Compound  Space group  System  experiment  Method  Result
orthorhombic YSc2Pt  Immm, orthorhombic  -  -  r²SCAN  unscreened plasma energy of the conduction electrons 4.24 eV; lowest of the three principal unscreened plasma energies 3.85 eV; lowest plasmon energy ħω_pl 12.74 eV; LSPR quality factor −ε′/ε″ (λ = 633 nm) 0.25; total solar absorptance of an opaque surface 42 %; visible transmittance T_vis at a film thickness of 10 nm 32 %
monoclinic Ba2Ti6O13  C2/m, monoclinic  -  -  r²SCAN+U and HSE06  frequency of the strongest IR mode 562 cm-1; highest infrared intensity among the vibrational modes 3402 km/mol; total infrared intensity 33730 km/mol; highest infrared-active longitudinal optical mode frequency 899 cm-1
tetragonal HfCuSn2  P4/nmm, tetragonal  -  -  r²SCAN  reflectivity (450 nm) 52 %; reflectivity (550 nm) 54 %; reflectivity (633 nm) 54 %; reflectivity (650 nm) 53 %
rhombohedral GeBi2Se4  R-3m, rhombohedral  atomically thin sheet, 2 layers  -  HSE12  calculated minimum direct band gap 1.137 eV
monoclinic CaZn3F8  Cm, monoclinic  -  -  r²SCAN  stiffness coefficient c11 111 GPa; stiffness coefficient c12 66.7 GPa; stiffness coefficient c13 48.3 GPa; stiffness coefficient c22 146 GPa; stiffness coefficient c23 53.8 GPa; stiffness coefficient c33 143 GPa
monoclinic MgSc3Zr2N6  C2/m, monoclinic  -  -  r²SCAN  stiffness coefficient c44 154 GPa; stiffness coefficient c55 167 GPa; stiffness coefficient c66 175 GPa; stiffness coefficient c15 -7.9 GPa; stiffness coefficient c25 3.4 GPa; stiffness coefficient c35 3.2 GPa
orthorhombic Sr4Ta2O9  Pbcn, orthorhombic  -  Sr4Ta2O9 (cubic): band gap = 4.81 eV (powder)  r²SCAN  calculated band gap Eg 4.7 eV
tetragonal AgZn2MnSe4  I-42m, tetragonal  -  -  r²SCAN  plasma frequency ωp 2.23 eV; rms Fermi velocity ⟨v_F²⟩^(1/2) 3.74 ×10⁵ m/s; electrical resistivity times electron MFP 39.9 ×10⁻¹⁶ Ω m²; lowest Drude plasma frequency 1.78 eV; max. plasma freq. 2.43 eV; resistivity × MFP along the best axis 34.0 ×10⁻¹⁶ Ω m²